First-principles data

Sc2GeS4 (space group Pnma); r2SCAN meta-GGA; frequency ω of the strongest infrared-active mode: 261 1/cm; integrated IR intensity (strongest peak): 703 km/mol; infrared intensity sum: 5392 km/mol; max. polar LO freq.: 387 1/cm
triclinic V2Bi3NaO10 (space group P1); r2SCAN meta-GGA; 6s orbital population per Bi atom (occupied states): 1.7; centroid of the occupied Bi 6s PDOS (E_VBM = 0): -8.02 eV; 6p orbital population per Bi atom (occupied states): 1.3; centroid of the occupied Bi 6p PDOS (E_VBM = 0): -3.64 eV; 3d orbital population per V atom (occupied states): 3.0; centroid of the occupied V 3d PDOS (E_VBM = 0): -3.40 eV
Sc2Se5O13 (space group P-1); r²SCAN+rVV10; m*_DOS,h: 3.2 mₑ; valence-band effective DOS at 300 K: 1.4e+20 per cm³; ΔE(VB1–VB2): 0.15 eV
tetragonal IrRuYbGe2 (space group I-4m2), iridium-193 Mössbauer spectra; r2SCAN meta-GGA; Ir isomer shift δ (vs. Ir metal): -0.50 mm/s
orthorhombic Cs2S3 (space group Cmc21); r²SCAN+rVV10; elastic constant C44: 6.7 GPa; elastic constant C55: 9.8 GPa; elastic constant C66: 11.9 GPa
rhombohedral BaCa2As2O8 (space group R-3), n-type carriers; HSE06+SOC; thermopower S with 1e+18 carriers/cm³ at 300 K: -384 uV/K; thermopower S with 1e+19 carriers/cm³ at 300 K: -195 uV/K; thermopower S with 1e+20 carriers/cm³ at 300 K: -60 uV/K
orthorhombic CoSr2O4 (space group Cmce); r²SCAN+SOC; m_orb(Co) for M ∥ b: 0.055 Bohr magnetons; Co orbital magnetic moment (spin quantization axis along c): 0.055 Bohr magnetons
tetragonal Al3Pt4ErSr2 (space group P-4m2); PET-OMat-S (machine-learned potential) (remark: without LO-TO splitting); highest optical phonon frequency at Γ: 299 1/cm